Calculated properties

r²SCAN run on Fe6Ga2C (P4/mmm) finished: Fe–C nearest-neighbor distance = 1.93 Å, dNN(Fe–Fe) = 2.49 Å, Fe–Ga nearest-neighbor distance = 2.59 Å
r²SCAN run on Mg4Cu2Zn (R-3m) finished: Mg–Cu nearest-neighbor distance = 2.64 Å, Mg–Zn nearest-neighbor distance = 2.77 Å